Simulation summary

With r2SCAN meta-GGA, we obtain for Pt5Co in Cmmm an E_hull of 0.0 meV/atom, an E_coh of 5.63 eV atom⁻¹, a D(EF) of 0.97 per eV per atom, a bare electronic specific heat coefficient γ of 13.68 mJ/(mol K²), a density of 19.38 g/cm³ and a SOC-corrected formation energy of -0.077 eV atom⁻¹. With r²SCAN+rVV10, we obtain for In2Mg2Se4S in P-3m1 a constant-volume heat capacity at 50 K of 74.7 J/(mol K), a constant-volume heat capacity at 100 K of 146.7 J/(mol K), a constant-volume heat capacity at 200 K of 198.0 J/(mol K), a constant-volume heat capacity at 298 K of 211.5 J/(mol K), a constant-volume heat capacity at 600 K of 221.4 J/(mol K) and a constant-volume heat capacity at 1000 K of 223.2 J/(mol K). Calculations on Ti6BP2 in P-62m with r2SCAN meta-GGA yield an E_hull of 0.0 meV/atom, an E_coh of 5.58 eV atom⁻¹, a D(EF) of 0.29 per eV per atom, a bare electronic specific heat coefficient γ of 6.12 mJ/(mol K²) and a density of 4.76 g/cm³. With r²SCAN+rVV10, we obtain for Ta2TiTe4Se2 in P3m1 an E_hull of 103 meV/atom, an E_coh of 4.75 eV atom⁻¹, a D(EF) of 0.55 per eV per atom, a bare electronic specific heat coefficient γ of 11.70 mJ/(mol K²), a density of 7.49 g/cm³ and a SOC-corrected formation energy of -0.635 eV atom⁻¹. With r²SCAN+rVV10, we obtain for amorphous B0.63Al0.37O1.02N0.32 (remark: a learned potential made the glass) a S_vib at room temperature of 1.40 k_B per atom and a zero-point energy of 119 meV/atom. Calculations on Ti5MnRh4 in P4/mmm with r2SCAN meta-GGA yield an E_hull of 19 meV/atom, an E_coh of 5.54 eV atom⁻¹, a D(EF) of 0.48 per eV per atom, a bare electronic specific heat coefficient γ of 11.4 mJ/(mol K²) and a density of 8.14 g/cm³. With PBEsol+DMFT, we obtain for HfNb3Co8Cu4 in Pm-3m a Sommerfeld coefficient γ of 14.11 mJ/(mol K²). Calculations on Ag7Mg2Ba3 in R-3m with r2SCAN meta-GGA yield an E_hull of 71 meV/atom, an E_coh of 2.66 eV atom⁻¹, a D(EF) of 0.40 per eV per atom, a bare electronic specific heat coefficient γ of 11.2 mJ/(mol K²) and a density of 6.72 g/cm³. With r2SCAN meta-GGA, we obtain for CuSn in which aluminum replaces 2 of 10 tin atoms (remark: it fails the test of stability) a relative formation volume ΔVf/V_elements of -2.86 %, a formation enthalpy of -0.0444 eV/atom and an E(compound) − E(competing phases) of 0.059 eV/atom. Calculations on Ba3La2C5O15F2 in C2/m with r2SCAN meta-GGA yield a constant-volume heat capacity at 50 K of 113 J/(mol K), a constant-volume heat capacity at 100 K of 262 J/(mol K), a constant-volume heat capacity at 200 K of 386 J/(mol K), a constant-volume heat capacity at 298 K of 454 J/(mol K), a constant-volume heat capacity at 600 K of 570 J/(mol K) and a constant-volume heat capacity at 1000 K of 626 J/(mol K). Calculations on SnP2Se3S3 in R3 with r²SCAN+rVV10 yield a phonon entropy at 50 K of 37.8 J/(mol K), a phonon entropy at 100 K of 101.7 J/(mol K), a phonon entropy at 200 K of 205.2 J/(mol K), a phonon entropy at 298 K of 279.9 J/(mol K), a phonon entropy at 600 K of 426.6 J/(mol K) and a phonon entropy at 1000 K of 538.2 J/(mol K). Calculations on Cu2TlSbS4 in Ama2 (element: Tl) with r²SCAN, harmonic, at constant volume yield a harmonic phonon specific heat Cph at 298 K using the r2SCAN functional of 186.4 J/(mol K). Calculations on SnMgLa in Pnma with r2SCAN meta-GGA yield an E_hull of 7 meV/atom, an E_coh of 3.67 eV atom⁻¹, a D(EF) of 0.44 per eV per atom, a bare electronic specific heat coefficient γ of 3.12 mJ/(mol K²), a density of 5.50 g/cm³ and a SOC-corrected formation energy of -0.702 eV atom⁻¹. Calculations on SnRh5Mg4 in P4/mmm with r2SCAN meta-GGA yield an E_hull of 75 meV/atom, an E_coh of 4.25 eV atom⁻¹, a D(EF) of 0.32 per eV per atom, a bare electronic specific heat coefficient γ of 7.6 mJ/(mol K²), a density of 8.00 g/cm³ and a SOC-corrected formation energy of -0.513 eV atom⁻¹. Calculations on a (110) film of BaVS3 (about 11 Å thick, with Te for the outermost S) with PBEsol+DMFT yield a Sommerfeld coefficient γ of 29.360 mJ/(mol K²). With r²SCAN+rVV10, harmonic, we obtain for Be4CdTe5 in I-4m2 a band-edge frequency ratio f_upper/f_lower of the first phononic bandgap calculated with r2SCAN (1 if no gap exists) of 1.12, an E_ZPE (r2SCAN) of 44.6 meV/atom and a vib. entropy (298 K, r2SCAN) of 308 J/(mol K).